Computed values

DFT-r2SCAN run on rhombohedral YNiCu2Ga4 in No. 166 finished: permittivity at 633 nm (ε1) = 3.4, permittivity at 633 nm (ε2) = 17
r²SCAN+rVV10 run on amorphous Ge13Se57S30 (remark: a learned potential made the glass; its conductivities tend to be high) finished: Cahill-Pohl minimum thermal conductivity at 300 K = 0.25 W/(m K), Cahill-Pohl minimum thermal conductivity at high temperature = 0.25 W/(m K), longitudinal speed of sound = 2.10 km/s, transverse speed of sound = 1.12 km/s
DFT-r2SCAN run on cubic VCo2Zn in No. 225 finished: colour CIELAB (L*) = 82, colour CIELAB (a*) = -1, colour CIELAB (b*) = -6, colour CIELAB (C*) = 6
PET-OMat-S (machine-learned potential) run on orthorhombic ordered MgGe0.5Si0.5 in No. 38 (remark: without LO-TO splitting) finished: highest zone-center phonon frequency = 337 cm⁻¹
DFT-r2SCAN run on orthorhombic TaW in No. 74 finished: plasma energy (a) = 7.2 eV, plasma energy (b) = 7.0 eV, plasma energy (c) = 5.7 eV
DFT-r2SCAN run on tetragonal La2Au4Ga3Sb in No. 115 finished: nearest neighbours (Au–Ga) = 2.50 Å, nearest neighbours (Au–Sb) = 2.76 Å, nearest neighbours (La–Ga) = 3.40 Å
r²SCAN with HSE06 band edges run on orthorhombic Sc(TeO3)F in No. 52, point defect F_O, site 8e at 0.06 0.55 0.59, in the growth that favours it most finished: formation energy with Fermi level at valence band top (charge +1) = -1.68 eV, formation energy with Fermi level at valence band top (charge 0) = 1.43 eV, formation energy with Fermi level at valence band top (charge -1) = 4.68 eV
DFT-r2SCAN run on rhombohedral NiCu6 in No. 166 finished: reflectance (450 nm) = 62 %, reflectance (550 nm) = 68 %, reflectance (633 nm) = 72 %, reflectance (650 nm) = 72 %
DFT-r2SCAN run on tetragonal ScCu2Al2 in No. 139 finished: unscreened plasma energy of free electrons = 6.31 eV, least unscreened plasma energy over polarisations = 5.95 eV, lowest plasmon = 14.19 eV, plasmonic quality −ε1/ε2 at 633 nm = 0.23, sunlight absorbed by an opaque piece = 35 %, daylight through a 10 nm film = 29 %
DFT (LDA) run on cubic PdInSn in No. 216 finished: formation energy = -0.42 eV per atom
r²SCAN+rVV10 run on triclinic C12H9Br3N2Zn in No. 2 finished: distance to the next valence band = 0.14 eV
DFT-PBEsol run on Hf2Fe7 in C2/m finished: spin polarisation near the Fermi level = -21.07 %, largest spin moment on one atom = 2.176 μB
DFT-r2SCAN run on rhombohedral BaMgAu2 in No. 166 finished: formation energy = -0.71 eV per atom
r²SCAN shifted to the HSE06 gap run on tetragonal CePaAsN2 in No. 107 finished: refractive index at 589 nm (across c) = 3.57, refractive index at 589 nm (along c) = 3.23
DFT-r2SCAN run on rhombohedral Ti4WC4N in No. 166 finished: mean Bader basin volume (Ti) = 7.7 Å³, mean Bader basin volume (W) = 10.9 Å³, mean Bader basin volume (C) = 11.7 Å³, mean Bader basin volume (N) = 11.7 Å³
DFT-r2SCAN run on triclinic Nd2Mn3Sb4S12 in No. 2 finished: elastic constant (C44) = 28.0 GPa, elastic constant (C55) = 23.5 GPa, elastic constant (C66) = 26.9 GPa, elastic constant (C14) = 0.7 GPa, elastic constant (C15) = -14.0 GPa, elastic constant (C16) = -2.4 GPa